Simulation summary

Calculations on orthorhombic NbW (Cmme) with PET-OMAD-S (machine-learned potential) yield a unit cell volume of 132.5 Å³, a number of formula units Z of 4 and a volume per atom of 16.56 Å³. With r²SCAN, we obtain for orthorhombic AgCu4PtSn2 (Pmm2) a unit cell volume (8 atoms) of 122.0 Å³. With GGA-PBEsol, we obtain for rhombohedral In4Cd3 (R-3m) (remark: doubtful: it relaxed to a cell whose proportions differ from the given one's by over 8%) a unit cell volume (hexagonal axes) of 512.5 Å³, a number of atoms in the cell of 21 and a volume per atom of 24.40 Å³. With r²SCAN, we obtain for rhombohedral RuCo6 (R-3) a unit cell volume (hexagonal axes, Z = 3) of 240.3 Å³. With GGA-PBE, we obtain for tetragonal SiS2 (I-42d) a unit cell volume of 279.7 Å³ and a number of atoms in the cell of 12. Calculations on BaMgZnBi2 (Cmc21) with r²SCAN yield a unit cell volume of 622.7 Å³, a number of formula units Z of 4 and a volume per atom of 31.13 Å³. With GGA-PBEsol, we obtain for tetragonal KBiHf2O6 (P4mm) a unit cell volume of 141.4 Å³ and a number of atoms in the cell of 10. Calculations on orthorhombic Sr4V2O4(Se2O5)(SeO3)4 (Fdd2) with r2SCAN0 yield a unit cell volume of 3923 Å³ and a number of atoms in the cell of 264.